Computed values

[harmonic phonons (r²SCAN+U, with PBEsol+U's Born charges)] Cu2ZnNiO4 (space group P4122, #91): ratio of upper to lower edge of the lowest phonon band gap (r2SCAN+U, 1 if no gap) = 1, phonon zero-point energy E_ZP from r2SCAN with a Hubbard U correction = 56.8 meV/atom, S_vib (298 K, r2SCAN+U) = 168.8 J/(mol K), r2SCAN+U harmonic constant-volume heat capacity at 298 K = 163.2 J/(mol K)
[harmonic phonons (r²SCAN+U+rVV10, with PBEsol+U's Born charges)] CuNi4O5 (space group P-1, #2): ratio of upper to lower edge of the lowest phonon band gap (r2SCAN+U, 1 if no gap) = 1, phonon zero-point energy E_ZP from r2SCAN with a Hubbard U correction = 59.8 meV/atom, S_vib (298 K, r2SCAN+U) = 190 J/(mol K), r2SCAN+U harmonic constant-volume heat capacity at 298 K = 202 J/(mol K), harmonic C_V per unit volume (298 K, r2SCAN+U+vdW) = 3.67 MJ/(m³·K)
[r²SCAN+U, harmonic] LaCuO3 (space group Pnma, #62): ratio of upper to lower edge of the lowest phonon band gap (r2SCAN+U, 1 if no gap) = 1, phonon zero-point energy E_ZP from r2SCAN with a Hubbard U correction = 57.8 meV/atom, S_vib (298 K, r2SCAN+U) = 109.0 J/(mol K)
[harmonic phonons (r²SCAN+U, with PBEsol+U's Born charges)] La3YCr4O16 (space group P1, #1): ratio of upper to lower edge of the lowest phonon band gap (r2SCAN+U, 1 if no gap) = 1.46, phonon zero-point energy E_ZP from r2SCAN with a Hubbard U correction = 67.5 meV/atom, S_vib (298 K, r2SCAN+U) = 516 J/(mol K), r2SCAN+U harmonic constant-volume heat capacity at 298 K = 454 J/(mol K)
[harmonic phonons (r²SCAN+U, with PBEsol+U's Born charges)] hausmannite (manganese(II,III) oxide) (Mn3O4): ratio of upper to lower edge of the lowest phonon band gap (r2SCAN+U, 1 if no gap) = 1, phonon zero-point energy E_ZP from r2SCAN with a Hubbard U correction = 66.0 meV/atom, S_vib (298 K, r2SCAN+U) = 128.1 J/(mol K), r2SCAN+U harmonic constant-volume heat capacity at 298 K = 134.4 J/(mol K) [lab value: standard entropy 156 J/(mol K) (298 K), heat capacity 139.66 J/(mol K) (hausmannite, 298 K)]
[harmonic phonons (r²SCAN+U, with PBEsol+U's Born charges)] NiSn(BO3)2 (space group R-3), element: Sn: ratio of upper to lower edge of the lowest phonon band gap (r2SCAN+U, 1 if no gap) = 1.06, phonon zero-point energy E_ZP from r2SCAN with a Hubbard U correction = 101.7 meV/atom, S_vib (298 K, r2SCAN+U) = 134 J/(mol K), r2SCAN+U harmonic constant-volume heat capacity at 298 K = 153 J/(mol K), r2SCAN+U tin phonon band center = 209 cm^-1, average force constant of tin (r²SCAN+U) = 421 N/m
[harmonic phonons (r²SCAN+U, with PBEsol+U's Born charges)] ferric oxide (Fe2O3) (space group Cmc21, #36), element: Fe: ratio of upper to lower edge of the lowest phonon band gap (r2SCAN+U, 1 if no gap) = 1.17, phonon zero-point energy E_ZP from r2SCAN with a Hubbard U correction = 67.4 meV/atom, S_vib (298 K, r2SCAN+U) = 104.5 J/(mol K), r2SCAN+U harmonic constant-volume heat capacity at 298 K = 94.5 J/(mol K), r2SCAN+U iron phonon band center = 271 cm^-1, average force constant of iron (r²SCAN+U) = 341 N/m [lab value: Fe2O3 (haematite, R-3c): heat capacity 103.85 J/(mol K) (298 K); Fe2O3 (hematite, R-3c): standard entropy 90 J/(mol K) (298 K)]
[r²SCAN+U+rVV10, harmonic] LiCuO2 (space group I41/amd, #141): ratio of upper to lower edge of the lowest phonon band gap (r2SCAN+U, 1 if no gap) = 1, phonon zero-point energy E_ZP from r2SCAN with a Hubbard U correction = 68.9 meV/atom, S_vib (298 K, r2SCAN+U) = 62.4 J/(mol K), harmonic C_V per unit volume (298 K, r2SCAN+U+vdW) = 3.82 MJ/(m³·K)
[harmonic phonons (r²SCAN+U, with PBEsol+U's Born charges)] vanadium monoxide (VO) (space group Pmmn, #59), element: O: ratio of upper to lower edge of the lowest phonon band gap (r2SCAN+U, 1 if no gap) = 1.15, phonon zero-point energy E_ZP from r2SCAN with a Hubbard U correction = 64.6 meV/atom, S_vib (298 K, r2SCAN+U) = 34.0 J/(mol K), r2SCAN+U harmonic constant-volume heat capacity at 298 K = 39.2 J/(mol K), r2SCAN+U oxygen phonon band center = 435 cm^-1, average force constant of oxygen (r²SCAN+U) = 186 N/m [lab value: VO (B1, Fm-3m): standard entropy 38.9 J/(mol K) (298 K); VO (Fm-3m): heat capacity 45.45 J/(mol K) (298 K)]
[harmonic phonons (r²SCAN+U, with PBEsol+U's Born charges)] Li3Ti2O5 (space group C2/m): ratio of upper to lower edge of the lowest phonon band gap (r2SCAN+U, 1 if no gap) = 1, phonon zero-point energy E_ZP from r2SCAN with a Hubbard U correction = 72.0 meV/atom, S_vib (298 K, r2SCAN+U) = 151 J/(mol K), r2SCAN+U harmonic constant-volume heat capacity at 298 K = 186 J/(mol K), harmonic volumetric phonon heat capacity ρc_v at 298 K calculated with r²SCAN+U = 3.52 MJ/(m³·K)
[harmonic phonons (r²SCAN+U, with PBEsol+U's Born charges)] CuMnVO4 (space group Cmcm), element: Cu: ratio of upper to lower edge of the lowest phonon band gap (r2SCAN+U, 1 if no gap) = 1.46, phonon zero-point energy E_ZP from r2SCAN with a Hubbard U correction = 62.5 meV/atom, S_vib (298 K, r2SCAN+U) = 162.4 J/(mol K), r2SCAN+U harmonic constant-volume heat capacity at 298 K = 136.5 J/(mol K), r2SCAN+U copper phonon band center = 104 cm^-1, average force constant of copper (r²SCAN+U) = 69 N/m
[harmonic phonons (r²SCAN+U+rVV10, with PBEsol+U's Born charges)] arupite (Ni3(PO4)2·8H2O): ratio of upper to lower edge of the lowest phonon band gap (r2SCAN+U, 1 if no gap) = 1.11, phonon zero-point energy E_ZP from r2SCAN with a Hubbard U correction = 185.1 meV/atom, S_vib (298 K, r2SCAN+U) = 414 J/(mol K), r2SCAN+U harmonic constant-volume heat capacity at 298 K = 459 J/(mol K)
[r²SCAN+U, harmonic] cadmium orthovanadate (Cd3V2O8) (space group C2/m, #12): ratio of upper to lower edge of the lowest phonon band gap (r2SCAN+U, 1 if no gap) = 1.45, phonon zero-point energy E_ZP from r2SCAN with a Hubbard U correction = 65.1 meV/atom, S_vib (298 K, r2SCAN+U) = 289 J/(mol K)
[r²SCAN+U, harmonic] Ba2SrMoO6 (space group P21/c, #14), element: Sr: ratio of upper to lower edge of the lowest phonon band gap (r2SCAN+U, 1 if no gap) = 1.18, phonon zero-point energy E_ZP from r2SCAN with a Hubbard U correction = 51.7 meV/atom, S_vib (298 K, r2SCAN+U) = 271 J/(mol K), r2SCAN+U strontium phonon band center = 166 cm^-1, average force constant of strontium (r²SCAN+U) = 162 N/m, one-dimensional root-mean-square displacement of strontium at 0 K from r2SCAN+U = 0.0374 Å
[r²SCAN+U, harmonic] scandium phosphate (ScPO4) (space group Pnma, #62): ratio of upper to lower edge of the lowest phonon band gap (r2SCAN+U, 1 if no gap) = 1.07, phonon zero-point energy E_ZP from r2SCAN with a Hubbard U correction = 92.5 meV/atom, S_vib (298 K, r2SCAN+U) = 91.2 J/(mol K)
[harmonic phonons (r²SCAN+U, with PBEsol+U's Born charges)] LaCrSbO6 (space group Cc, #9): ratio of upper to lower edge of the lowest phonon band gap (r2SCAN+U, 1 if no gap) = 1.05, phonon zero-point energy E_ZP from r2SCAN with a Hubbard U correction = 69.1 meV/atom, S_vib (298 K, r2SCAN+U) = 173.7 J/(mol K), r2SCAN+U harmonic constant-volume heat capacity at 298 K = 167.4 J/(mol K)